r2SCAN+rVV10 gives a disordered solid solution of Pb0.933Cu0.067S (Fm-3m) (remark: The cell didn't keep the structure that is given, since its atoms moved up to 1.3 Å from their sites, so its values are those of a distorted form) an E_mix of 28.8 meV/atom, a regular-solution coefficient of the mixing energy of 0.926 eV per shared site, a total spin moment per atom of 0.00 μ_B/atom, a crystal density of 7.40 g/cm³ and a relative excess volume V^E/V_Vegard of 2.1 %.
r2SCAN+rVV10 predicts that C16H21N3 (Cc) has a conduction-band effective mass of 6.00 m₀.
r²SCAN gives BiPdMg2 (Pmma) a mean Mg Bader volume of 7.2 Å3, a mean Pd Bader volume of 32.6 Å3 and a mean Bi Bader volume of 42.0 Å3.
r2SCAN+rVV10 gives the TiW(111) [Fd-3m] [bcc (111)]/Cs2TeBr6(111) [Fm-3m] interface a shortest nearest-neighbour distance across the interface of 2.55 Å and an interface dipole potential step ΔV of -0.938 eV.
r2SCAN with HSE06 band edges gives a missing Al atom (VAl) in mullite-type Al4Bi2O9 (site 4e at 0 0 0.26, in the growth that favours it most) (remark: further charges may be stable) a defect formation enthalpy with the Fermi energy at midgap of 3.67 eV.
r2SCAN+rVV10 predicts that BiGaIn2 (P4/mmm) has a CIELAB lightness L* of 92, a CIE a* of 0.00, a color parameter b* of 1 and a colour coordinate C* (CIELAB) of 1.
v2-sregTM predicts that ZnCoBa2O2S2 (P3m1) (+3.6% biaxial strain in the (0001) plane) (remark: doubtful) has a hole effective mass (harmonic mean over directions) of 1.433 m₀.
HSE06 predicts that Sr5B4TeO14 (P4/mnc) has a theoretical direct band gap of 4.85 eV, a theoretical band-gap energy (incl. SOC) of 4.69 eV and a theoretical direct band gap with SOC of 4.85 eV.
r²SCAN predicts that ZnZrF6 (Fm-3m) has a crystal density of 3.44 g/cm³, an energy above the convex hull of competing phases of 19 meV/atom and an energy of cohesion of 5.04 eV per atom.
r2SCAN+D3(BJ)-ATM predicts that Sc2RbF7 (Cmmm) has a wavenumber of the lowest-lying optical phonon at the Brillouin zone centre (negative if imaginary) of 70.91 cm-1, a relative permittivity εr (electronic contribution, averaged over directions) of 2.348 and a long-wavelength refractive index n∞ averaged over polarisation directions of 1.532.
r²SCAN predicts that AgMg4Ba (Pmma) has a reflectivity for light of wavelength 450 nm of 68 %, a reflectivity for light of wavelength 550 nm of 69 %, a reflectivity for light of wavelength 633 nm of 68 % and a reflectivity for light of wavelength 650 nm of 68 %.
PET-MAD-S 1.6 (machine-learned potential) gives Au2BaSi2 (I4/mmm) a bulk modulus K of 79 GPa.
r²SCAN predicts that Ga10Pb3GeO20 (C2/m) has an energy above the ground-state hull of 0.0 meV/atom, an energy of cohesion of 4.80 eV per atom, a crystal density of 6.42 g/cm³ and a spin-orbit-corrected formation energy per atom of -1.902 eV per atom.
PET-OMAD-S (machine-learned potential) gives HgGePAs (I212121) a wavenumber of the lowest-lying optical phonon at the Brillouin zone centre (negative if imaginary) of 25.72 cm-1, an average κL at 300 K of 1.998 W/(m·K) and a κl,avg (300 K, no isotope scattering) of 2.010 W/(m·K).
HSE06 gives interstitial H in Rb2Cd(SeO3)2 (R-3m) a (+/−) defect level above the top of the valence band of 3.47 eV and a (+/−) defect level below the bottom of the conduction band of 1.98 eV.
r²SCAN predicts that Ga2IrCa2 (C2/c) has a maximum ρλ over the transport axes of 25.7 ×10⁻¹⁶ Ω m².
r²SCAN gives hexagonal Mn3Sn (P63/mmc) (remark: metallic, and in good metals electrons carry most of the heat) a ratio of bulk to shear moduli (K/G) of 1.58, a longitudinal sound velocity of 4.45 km/s, a transverse speed of sound of 2.61 km/s, a vm of 2.89 km/s, a θ_Debye of 338 K and an amorphous limit of the lattice thermal conductivity of 0.83 W/(m·K).
HSE06 + SOC predicts that holes in ZnWO4 (P2/c) has a thermopower at 900 K for a doping level of 1e+18 cm⁻³ of 848 μV K⁻¹, a thermopower at 900 K for a doping level of 1e+19 cm⁻³ of 650 μV K⁻¹, a thermopower at 900 K for a doping level of 1e+20 cm⁻³ of 452 μV K⁻¹ and a thermopower at 900 K for a doping level of 1e+21 cm⁻³ of 254 μV K⁻¹.
r²SCAN gives ULiKS3 (Cmcm) a volume of 24.8 Å3/atom.
r2SCAN and r2SCAN+rVV10 gives SiH (P-3m1) an ε_inf of 5.85, a lattice contribution to the static dielectric constant of 0.56, an optical refractive index of 2.42, a linear birefringence of 0.844, a reflectivity below the band gap of 0.172 and an optical polarizability of 4.77 Å³ per formula unit.
r2SCAN+D3(BJ)-ATM predicts that ZnCd3SeTe3 (R3m) has a conduction-band effective mass of 0.10 m₀.
r2SCAN shifted to the HSE06 gap predicts that HgZn3C4O12 (R32) has an ordinary index no at 589 nm (E ⊥ c) of 1.90 and a RI at 589 nm (along c) of 1.67.
r2SCAN+D3 gives glassy Ga–Ge–Te–S (14 at.% Ga, 40 at.% Ge, 23 at.% Te and 23 at.% S) (remark: a learned potential made the glass) a theoretical electronic gap not counting tail states of 1.259 eV.
r²SCAN gives AuPt5Ca6 (Immm) a Ca 3d partial density of states at the Fermi level per eV per Ca atom of 0.094, a Pt 5d partial density of states at the Fermi level per eV per Pt atom of 0.074 and an Au 5d partial density of states at the Fermi level per eV per Au atom of 0.019.